Computed values

Crystal, Symmetry, Case, Theory, Result
Ba2ZnAs2, "Ibam, #72", conduction electrons, HSE06 with spin–orbit coupling, maximum S²σ/τ at room temperature for abs(S) ≥ 100 μV/K 3.8 ×10¹⁰ W/(m K² s); maximum S²σ/τ at 600 K for abs(S) ≥ 100 μV/K 30 ×10¹⁰ W/(m K² s)
Sb3AsTe6, P21/m, electrons, HSE06 with spin–orbit coupling, peak thermoelectric power factor per relaxation time at room temperature 4.0 ×10¹⁰ W/(m K² s); peak thermoelectric power factor per relaxation time at 600 K 8.2 ×10¹⁰ W/(m K² s); peak thermoelectric power factor per relaxation time at 900 K 14 ×10¹⁰ W/(m K² s)